First-principles data

| Compound | Symmetry | Case | Method | Result |
|---|---|---|---|---|
| Ge5C | P21 | +4.5% uniaxial strain along [010], other dimensions held | PET-MAD-S 1.6 (machine-learned potential) | lowest zone-center optical phonon frequency (negative if imaginary) 52.24 cm-1 |
| O6 Ta1 Y1 Zr1 | P4$_{2}$nm | - | DFT (r2SCAN) | lowest zone-center optical phonon frequency (negative if imaginary) 70.43 cm-1; one-third of the trace of the high-frequency dielectric tensor 4.530; zero-frequency electronic refractive index (directional average) 2.128; birefringence Δn (n$_{e}$ − n$_{o}$) 0.093 |
| Ag2 Al2 Ga4 Mg3 | P-3m1 | - | DFT (r2SCAN) | V$_{zz}$(Ag) 1.15 ×10²¹ V/m²; electric field gradient asymmetry η at the silver nucleus 0.00; V$_{zz}$(Al) 0.08 ×10²¹ V/m²; electric field gradient asymmetry η at the aluminum nucleus 0.00; Al quadrupolar coupling magnitude 0.288 MHz; highest nuclear quadrupole resonance frequency of aluminum 0.086 MHz |
| I4/mmm In(101) on a Fm-3m K$_{2}$Te(110) substrate, fit 2 | - | - | r²SCAN+rVV10 | shortest distance across the interface 3.03 angstrom; dipole-induced potential shift at the interface 1.22 eV |
| δ′-strontium metasilicate | P2$_{1}$/c | niobium at the silicon position (Nb$_\text{Si}$) | r²SCAN, against HSE06's band edges | defect donor level below the conduction band edge 2.47 eV; E$_{A}$ − E$_{V}$ 5.03 eV; ionization energy of the deepest defect level, measured from the nearer band edge 2.47 eV |
| TiSn3O8 | Immm | Sb on Sn's site, site 2b at 0 0.5 0.5, in the growth that favours it most | r²SCAN with HSE06 band edges | E$_{f}$(q = +1, E$_{F}$ = E$_{VBM}$) -2.96 eV; E$_{f}$(q = -1, E$_{F}$ = E$_{VBM}$) 3.83 eV |
| calcium diazide | Fddd | hydrogen interstitial (H$_\text{i}$) | r²SCAN with HSE06 band edges | zero-phonon line for electron capture in charge state +1 2.65 eV; relaxation energy for electron capture in charge state +1 1.95 eV |
| Sc3AgIr2 | P-3m1 | - | DFT (PBEsol) | N(E) within ~0.4 eV of E$_{F}$ 0.501 states/eV per atom; energy of mixing ΔE$_{mix}$ (reference states: ScIr and ScAg, both in space group Pm-3m) -8.932 meV per atom |
| In3Ga3P4Sb2 | P3m1 | +3% shear strain between [11-20] and [1-100] | DFT (r2SCAN) | lowest zone-center optical phonon frequency (negative if imaginary) 27.62 cm-1 |
| P63/mmc PtSb(10-11) on I4/mmm Y2BiO2(103) | - | - | r²SCAN+rVV10 | work of separation per unit area 1.43 J/m^2; shortest distance across the interface 2.15 angstrom; contact potential difference Φ(PtSb) − Φ(Y$_{2}$BiO$_{2}$) 1.39 eV |
| Pt2ZnIn | I4/mmm | - | DFT (r2SCAN) | shortest Pt–In bond length 2.79 angstrom; shortest Pt–Zn bond length 2.79 angstrom |
| Ni2 Sb2 Sr1 | I4/mmm | - | DFT (r2SCAN) | daylight transmittance of a 10 nm film 41 %; energy width ΔE of the hyperbolic window 0.00 eV; ⟨ε$_{2}$^inter⟩ (800–2500 nm) 15 |
| Ag1 Zn3 | P6$_{3}$/mmc | - | DFT (r2SCAN) | small-sphere absorption in water over the 400–700 nm range 9.1 μm²/μm³; small-sphere absorption in water over the 700–1350 nm range 4.6 μm²/μm³ |
| hexagonal Sb2Te | P-3m1 | - | r²SCAN+rVV10 | electron occupation of the 5s subshell per antimony atom 1.8; antimony 5s band centre (filled states only, Fermi level at zero) -9.47 eV; electron occupation of the 5p subshell per antimony atom 3.0; antimony 5p band centre (filled states only, Fermi level at zero) -3.69 eV; electron occupation of the 5s subshell per tellurium atom 1.9; tellurium 5s band centre (filled states only, Fermi level at zero) -11.84 eV |
| ordered Mg$_{0.5}$Cd$_{0.5}$Te | I-42d | neutral tellurium vacancy (V$_\text{Te}$), Te-rich conditions | r²SCAN+rVV10 | defect formation energy 3.19 eV |
| BaSiO3 | R-3m | N on O's site, site 9e at 0.5 0 0, in the growth that favours it most | r²SCAN with HSE06 band edges | E$_{f}$(q = +1, E$_{F}$ = E$_{VBM}$) 1.02 eV; E$_{f}$(q = 0, E$_{F}$ = E$_{VBM}$) 2.12 eV; E$_{f}$(q = -1, E$_{F}$ = E$_{VBM}$) 3.92 eV |